Formula & Space group & Case & Method & Result \\
\hline
Nb$_2$FeNiSn$_2$ & I$\bar{4}$2d, tetragonal & at T = 600 K & r²SCAN & median mean free path of heat-carrying phonons 28 nm; κ-weighted median phonon speed 2.9 km/s; median heat-carrier lifetime 7.8 ps \\
Y3Rh2IrZn3 & P-62m & - & r²SCAN & imaginary part of the dielectric constant due to interband transitions at 3 eV 14; imaginary part of the dielectric constant due to interband transitions at 5 eV 6.9 \\